{"compound": "Re4Al11", "space_group": "P-1", "method": "r²SCAN", "remark": "metallic, and in good metals electrons carry most of the heat", "bulk modulus divided by modulus of rigidity": 1.66, "longitudinal speed of sound [km s⁻¹]": 6.15, "shear wave velocity [km s⁻¹]": 3.55, "mean sound velocity vm [km s⁻¹]": 3.95, "Debye characteristic temperature [K]": 476, "κL,min [W/(m K)]": 1.2}
{"compound": "La4RuAu3", "space_group": "Pm", "method": "r²SCAN", "remark": "metallic, and in good metals electrons carry most of the heat", "bulk modulus divided by modulus of rigidity": 3.55, "longitudinal speed of sound [km s⁻¹]": 3.09, "shear wave velocity [km s⁻¹]": 1.40, "mean sound velocity vm [km s⁻¹]": 1.57, "Debye characteristic temperature [K]": 157, "κL,min [W/(m K)]": 0.37}
{"compound": "C6H4Br2S", "space_group": "P2_1/c", "method": "r2SCAN+rVV10", "bulk modulus divided by modulus of rigidity": 1.69, "longitudinal speed of sound [km s⁻¹]": 2.85, "shear wave velocity [km s⁻¹]": 1.64, "mean sound velocity vm [km s⁻¹]": 1.82, "Debye characteristic temperature [K]": 225, "κL,min [W/(m K)]": 0.59}
{"compound": "Sc4RuZn3", "space_group": "P4/mmm", "method": "r²SCAN", "remark": "metallic, and in good metals electrons carry most of the heat", "bulk modulus divided by modulus of rigidity": 1.75, "longitudinal speed of sound [km s⁻¹]": 5.50, "shear wave velocity [km s⁻¹]": 3.13, "mean sound velocity vm [km s⁻¹]": 3.48, "Debye characteristic temperature [K]": 396, "κL,min [W/(m K)]": 0.95}
{"compound": "Sc2Pd", "space_group": "Fd-3m", "method": "r²SCAN", "remark": "metallic, and in good metals electrons carry most of the heat", "bulk modulus divided by modulus of rigidity": 2.83, "longitudinal speed of sound [km s⁻¹]": 5.08, "shear wave velocity [km s⁻¹]": 2.49, "mean sound velocity vm [km s⁻¹]": 2.80, "Debye characteristic temperature [K]": 306, "κL,min [W/(m K)]": 0.76}
{"compound": "Sn4Sb2P", "space_group": "R-3m", "method": "r2SCAN+rVV10", "remark": "metallic, and in good metals electrons carry most of the heat", "bulk modulus divided by modulus of rigidity": 1.47, "longitudinal speed of sound [km s⁻¹]": 3.84, "shear wave velocity [km s⁻¹]": 2.29, "mean sound velocity vm [km s⁻¹]": 2.54, "Debye characteristic temperature [K]": 252, "κL,min [W/(m K)]": 0.52}
{"compound": "TmTl", "space_group": "Pm-3m", "method": "r²SCAN", "remark": "metallic, and in good metals electrons carry most of the heat", "bulk modulus divided by modulus of rigidity": 3.36, "longitudinal speed of sound [km s⁻¹]": 2.71, "shear wave velocity [km s⁻¹]": 1.25, "mean sound velocity vm [km s⁻¹]": 1.41, "Debye characteristic temperature [K]": 142, "κL,min [W/(m K)]": 0.33}
{"compound": "Ta2Be", "space_group": "I4/mcm", "method": "r²SCAN", "remark": "metallic, and in good metals electrons carry most of the heat", "bulk modulus divided by modulus of rigidity": 1.53, "longitudinal speed of sound [km s⁻¹]": 5.15, "shear wave velocity [km s⁻¹]": 3.04, "mean sound velocity vm [km s⁻¹]": 3.37, "Debye characteristic temperature [K]": 409, "κL,min [W/(m K)]": 1.0}
{"compound": "Ca3PtZn8", "space_group": "R-3m", "method": "r²SCAN", "remark": "metallic, and in good metals electrons carry most of the heat", "bulk modulus divided by modulus of rigidity": 1.94, "longitudinal speed of sound [km s⁻¹]": 4.37, "shear wave velocity [km s⁻¹]": 2.42, "mean sound velocity vm [km s⁻¹]": 2.70, "Debye characteristic temperature [K]": 306, "κL,min [W/(m K)]": 0.75}
{"compound": "Co4ZnSi3", "space_group": "R3", "method": "r²SCAN", "remark": "metallic, and in good metals electrons carry most of the heat", "bulk modulus divided by modulus of rigidity": 1.73, "longitudinal speed of sound [km s⁻¹]": 7.17, "shear wave velocity [km s⁻¹]": 4.09, "mean sound velocity vm [km s⁻¹]": 4.55, "Debye characteristic temperature [K]": 609, "κL,min [W/(m K)]": 1.7}
{"compound": "YTi2Ru3", "space_group": "P4/mmm", "method": "r²SCAN", "remark": "metallic, and in good metals electrons carry most of the heat", "bulk modulus divided by modulus of rigidity": 2.26, "longitudinal speed of sound [km s⁻¹]": 5.85, "shear wave velocity [km s⁻¹]": 3.09, "mean sound velocity vm [km s⁻¹]": 3.45, "Debye characteristic temperature [K]": 408, "κL,min [W/(m K)]": 1.1}
{"compound": "Mg2NiWO6", "space_group": "R3", "method": "r2SCAN+U", "bulk modulus divided by modulus of rigidity": 1.98, "longitudinal speed of sound [km s⁻¹]": 6.77, "shear wave velocity [km s⁻¹]": 3.72, "mean sound velocity vm [km s⁻¹]": 4.14, "Debye characteristic temperature [K]": 565, "κL,min [W/(m K)]": 1.7}
{"compound": "Y4P3Te", "space_group": "P6_3/mmc", "method": "r²SCAN", "remark": "metallic, and in good metals electrons carry most of the heat", "bulk modulus divided by modulus of rigidity": 1.47, "longitudinal speed of sound [km s⁻¹]": 5.71, "shear wave velocity [km s⁻¹]": 3.41, "mean sound velocity vm [km s⁻¹]": 3.77, "Debye characteristic temperature [K]": 387, "κL,min [W/(m K)]": 0.83}
{"compound": "Ho3Ru2Ge3", "space_group": "Cmcm", "method": "r²SCAN", "remark": "metallic, and in good metals electrons carry most of the heat", "bulk modulus divided by modulus of rigidity": 1.81, "longitudinal speed of sound [km s⁻¹]": 4.51, "shear wave velocity [km s⁻¹]": 2.54, "mean sound velocity vm [km s⁻¹]": 2.83, "Debye characteristic temperature [K]": 312, "κL,min [W/(m K)]": 0.73}
{"compound": "Sr3Cr2ZrO9", "space_group": "C2", "method": "r2SCAN+U", "bulk modulus divided by modulus of rigidity": 1.63, "longitudinal speed of sound [km s⁻¹]": 7.58, "shear wave velocity [km s⁻¹]": 4.40, "mean sound velocity vm [km s⁻¹]": 4.89, "Debye characteristic temperature [K]": 634, "κL,min [W/(m K)]": 1.7}
{"compound": "FrLiS", "space_group": "P4/nmm", "method": "r2SCAN+rVV10", "bulk modulus divided by modulus of rigidity": 1.56, "longitudinal speed of sound [km s⁻¹]": 2.89, "shear wave velocity [km s⁻¹]": 1.70, "mean sound velocity vm [km s⁻¹]": 1.88, "Debye characteristic temperature [K]": 187, "κL,min [W/(m K)]": 0.39}